First-principles data

Within r²SCAN+D3(BJ), FeMgSe (P3̄m1) is found to have a net spin moment of 0.91 μB/atom. Li₃CeBi₂ (P3̄m1) was studied in PET-OMat-S (machine-learned potential), where its wavenumber of the lowest-lying optical phonon at the Brillouin zone centre (negative if imaginary) equals 61.53 cm^-1. Within DFT (r2SCAN), NaYRuH₆ (F4̄3m) is found to have a bulk elastic modulus of 71 GPa. Ba₅Cd₂Sb₄O₂ (C2/m) was studied in r²SCAN+rVV10 (remark: has imaginary modes; without LO-TO splitting), where its highest phonon wavenumber at q = 0 (without LO–TO splitting) equals 296 cm^-1. Within DFT (r2SCAN), Sr3Ir3Ga8 (Immm) is found to have a plasma energy of 3.34 eV, an rms band velocity at the Fermi level of 4.35 ×10⁵ m/s, a ρ_0λ product of 20.8 ×10⁻¹⁶ Ω m², a minimum plasma frequency of 3.02 eV, a plasma frequency along the direction where it is highest of 3.65 eV and a resistivity scaling figure of merit ρλ for the best axis of 17.0 ×10⁻¹⁶ Ω m². Interstitial Li in trigonal Te (P3121) (in the growth that favours it most) was studied in r²SCAN+rVV10 with HSE06 band edges, where its defect formation energy at the valence band maximum (q = +1) equals 0.48 eV and its defect formation energy at the valence band maximum (q = 0) equals 1.08 eV. Within DFT (r2SCAN), Pt₅Au (C2/m) is found to have a DOS at the Fermi level (SOC included) of 1.28 per eV per atom. rhombohedral BaTiO₃ was studied in DFT (r2SCAN), where its net spin moment equals 0.00 μB/atom. Within DFT (r2SCAN), ZrTi2O6 (P1) (remark: signs depend on the cell's orientation) is found to have a d11 coefficient for second-harmonic generation of -0.14 pm/V, a d13 coefficient for second-harmonic generation of -0.02 pm/V, a d23 coefficient for second-harmonic generation of -0.01 pm/V and a d32 coefficient for second-harmonic generation of 0.00 pm/V. K4CuAgSb2 (C2/m) was studied in r²SCAN+rVV10, where its potassium 3p occupation number per atom equals 6.0, its mean energy of the filled potassium 3p states measured from the valence band edge equals -14.68 eV, its copper 3d occupation number per atom equals 9.8, its mean energy of the filled copper 3d states measured from the valence band edge equals -1.76 eV, its silver 4d occupation number per atom equals 9.9 and its mean energy of the filled silver 4d states measured from the valence band edge equals -4.10 eV. Within DFT (r2SCAN), CdZn₄S₅ (P3m1) is found to have a highest infrared-active longitudinal optical mode frequency of 348 cm^-1. Experimentally, Cd0.2Zn0.8S (alloy) has a zone-centre LO phonon of 348 cm⁻¹ (main oscillator of two-mode spectrum, infrared reflection). La₃Ag₃Bi₄ (I4̄3d) was studied in hybrid DFT (HSE06), where its calculated E_g (direct) equals 0.92 eV, its calculated E_gap with SO coupling equals 0.47 eV and its calculated SOC-corrected minimum direct gap equals 0.68 eV. Within r²SCAN with HSE06 band edges, Si on N's site in Ca5Si2N6 (C2/m) (site 4i at 0.39 0 0.58) is found to have a free-to-bound emission linewidth at 300 K (electron capture in charge state 0) of 0.48 eV. Within DFT (r2SCAN), PrSCl (P4/nmm) is found to have a heat of formation of -2.56 eV per atom. Within DFT (r2SCAN), Mg4Mn4Si3Ge (I4mm) (remark: not the ground state) is found to have a crystal density of 4.113 g/cc, a mean nearest-neighbour distance of 2.547 Å, a lattice parameter along the a axis of 5.449 Å, a cell length c of 12.89 Å, a mean separation ⟨d⟩ between silicon and its 4 closest neighbors of 2.426 Å and a mean separation ⟨d⟩ between germanium and its 4 closest neighbors of 2.500 Å. Within DFT (r2SCAN), Ag₃RuCl₈ (R3̄m) is found to have a paramagnetic Curie–Weiss temperature of -235 K. Mn₂AuN (P2₁/m) was studied in DFT (r2SCAN), where its heat of formation equals -0.45 eV per atom. Within DFT (r2SCAN), LuCuOTe (P4/nmm) (remark: doubtful) is found to have a direction-averaged hole mass m_h (harmonic mean) of 0.460 m₀. Within r²SCAN+rVV10 shifted to the HSE06 gap, Ba3CdU2S9 (P-3m1) is found to have a calculated absorption onset energy minus bandgap of 0.29 eV, a direct optical absorption onset E_onset at 10 μm⁻¹ of 2.61 eV, a 589 nm absorption coefficient due to k-conserving transitions of 0.066 per μm and a maximum theoretical PV efficiency for a 0.5-micrometer-thick absorber (direct absorption only) of 15.1 %. Hf₂CrPt₉ (P4/mmm) was studied in DFT (r2SCAN) (remark: metallic, and in good metals electrons carry most of the heat), where its ratio of bulk modulus to shear modulus equals 2.36, its speed of sound (longitudinal) equals 4.46 km/s, its shear sound velocity equals 2.32 km/s, its average sound velocity equals 2.60 km/s, its Debye temp. equals 309 K and its glass limit of κ_lat equals 0.81 W/m-K. CaHfIr₂Al (I4̄m2) was studied in DFT (r2SCAN), where its electronic density of states near the Fermi level (within about 0.2 eV) equals 0.468 states/eV per atom, its direction-averaged Drude plasma frequency equals 3.735 eV, its in-plane Drude plasma frequency equals 3.518 eV, its Drude plasma energy ħω_p along the c axis equals 4.134 eV, its ⟨ρλ⟩ (orientational average) equals 18.32 10⁻¹⁶ Ω m² and its bulk resistivity × MFP, basal plane equals 20.94 10⁻¹⁶ Ω m². Zirconium on the samarium site in Sm₂Ti₂O₅S₂ (I4/mmm) (growth conditions most conducive to defect formation) was studied in r²SCAN with HSE06 band edges, where its defect formation energy at the valence band maximum (q = +1) equals -1.33 eV and its defect formation energy at the valence band maximum (q = 0) equals 0.63 eV. Within DFT (PBEsol), Mo₃Al (Fm3̄m) (constrained to the Fe₃Al lattice) is found to have an electronic density of states near the Fermi level (within about 0.2 eV) of 0.518 states/eV per atom and an average Fermi velocity of 6.308 10⁵ m/s. Cm₆WO₁₂ (R3̄) was studied in DFT (r2SCAN), where its density-of-states mass of conduction electrons equals 13 m₀, its effective density of states in the conduction band at 300 K equals 1.1e+21 cm^-3, its energy separation to the next conduction band of the same spin equals 0.09 eV, its effective mass (holes) equals 8.8 m₀, its m*_DOS,h equals 9.8 m₀ and its hole effective density of states (Nv) at 300 K equals 7.7e+20 cm^-3. Within r²SCAN with spin–orbit coupling, electrons in CdBeSe2 (I-42d) is found to have a thermoelectric power at 300 K and a carrier density of 1e+18 cm⁻³ of -281 μV K⁻¹, a thermoelectric power at 300 K and a carrier density of 1e+19 cm⁻³ of -112 μV K⁻¹ and a thermoelectric power at 300 K and a carrier density of 1e+20 cm⁻³ of -30 μV K⁻¹. Within DFT (r2SCAN), the (010) surface plane of PrMnB₄ (Pbam) (top layer 2 B, then Pr) is found to have an averaged surface energy E_surf of 2.22 J/m2 and a mean tensile surface stress τ (in-plane average) of 0.6 N/m. TlLuTe₂ (R3̄m) was studied in r²SCAN and r²SCAN+rVV10, where its optical dielectric constant equals 9.05, its ionic dielectric constant equals 11.5, its real part of the refractive index equals 3.01, its Δn equals 0.120, its sub-gap reflectivity R equals 0.251 and its electronic polarizability equals 22.9 Å³ per formula unit. Within DFT (r2SCAN), the (101) surface plane of SrNiSn₃ (I4mm) (top layer half a plane of Sr, then Sn and Sn) is found to have a work function Φ of 2.97 eV. Within DFT (r2SCAN), Zr₃O₃N₂ (Cm) is found to have a maximum longitudinal piezoelectric coefficient e_33* of 0.51 C/m2, a piezoelectric coefficient d_33 maximized over crystal orientation of 1.9 pC/N, a maximum shear piezoelectric response d_shear of 2.5 pC/N, a hydrostatic d coefficient magnitude of 1.6 pC/N, a largest longitudinal piezoelectric voltage constant of 10.1 mV m/N and a highest thickness coupling coefficient k_t² of 0.5 %. Within r²SCAN with HSE06 band edges, Nb vacancy in HfNb3O6 (R-3) (remark: further charges may be stable) is found to have a 0–0 transition energy for electron capture starting from charge state 0 of 1.09 eV, a relaxation energy E_rel (electron capture, initial charge 0) of 0.48 eV, a mean energy of the phonons coupled to electron capture by a center of charge 0 of 62 meV, a Huang–Rhys factor S (lower bound, electron capture, q = 0) of 7.8, a classical nonradiative multiphonon (NMP) barrier for electron capture in charge state 0 of 0.19 eV and a luminescence peak if a centre of charge 0 captures an electron radiatively of 0.61 eV. CsEuI2Cl (P4/mbm) was studied in r²SCAN+rVV10, where its density-of-states mass of conduction electrons equals 0.70 m₀, its effective density of states in the conduction band at 300 K equals 1.5e+19 cm^-3, its energy separation to the next conduction band of the same spin equals 0.17 eV, its effective mass (holes) equals 15 m₀, its m*_DOS,h equals 14 m₀ and its hole effective density of states (Nv) at 300 K equals 1.3e+21 cm^-3. Within DFT (r2SCAN), Na₃Ca(CO₃)(PO₄) (P2₁/m) is found to have a heat of formation of -2.42 eV per atom.